DFT results

With DFT (PBE), we obtain for Cu2ScAlO4 (P-3m1) a volume of the unit cell (8 atoms) of 93.18 Å³.

Calculations on ZnNiO2 (P4/mmm) with r²SCAN+U+rVV10 yield a cell volume of 37.36 Å³, a number of atoms in the cell of 4 and a volume per atom of 9.340 Å³.

With r²SCAN+rVV10, we obtain for Sr3Ca6SiSb2N2 (P-3m1) a cell volume V (14 atoms) of 369.3 Å³.

Calculations on Ti2WAl2Ga (C2/m) with DFT (PBEsol) yield a unit cell volume of 189.8 Å³, a number of formula units Z of 2 and a volume per atom of 15.82 Å³.

With r²SCAN+rVV10, we obtain for La3Sn (Pm-3m) a unit cell volume (Z = 1) of 125.8 Å³.

Calculations on RePt3 (P63/mmc) with SevenNet-0 (machine-learned potential) yield a volume of the conventional unit cell of 123.0 Å³, a number of formula units Z of 2 and a volume per atom of 15.38 Å³.

With r²SCAN+rVV10, we obtain for Cu(NH3)2(C2N3)2 (P2_1/c) a cell volume V of 409.6 Å³ and a number of formula units Z of 2.

Calculations on CaGeBr6 (Fm-3m) with SOGGA yield a conventional cell volume (Z = 4) of 1202 Å³ and a volume per atom of 37.57 Å³.